DFT results

When GaZn₂SbSO₅ [P1] is calculated with GGA-PBEsol, the formation energy is -1.29 eV per atom. We ran optPBE-vdW on Al3PAs2 [C2] (remark: doubtful: it includes the strain energy of another functional's geometry) and found that its formation energy is -0.61 eV per atom. We ran r2SCAN+rVV10 on Li₂CeI₆ [P3̄1m] and found that its formation energy is -1.33 eV per atom. We ran RPA@r2SCAN on Ba₂PdPtH₈ [C2/m] and found that its formation energy is -0.49 eV per atom. When Zr₈Ir₅RhCo₂ [Cm] is calculated with PET-OMat-S (machine-learned potential), the formation energy is -0.74 eV per atom. When SrSc2Pd9 [R-3m] is calculated with r²SCAN, the formation energy is -0.58 eV per atom. We ran r²SCAN on AgTaSe3 [Cmcm] and found that its formation energy is -0.61 eV per atom. When MgCd2S3 [Immm] is calculated with r2SCAN+SOC (remark: doubtful: it includes the strain energy of another functional's geometry), the formation energy is -1.04 eV per atom.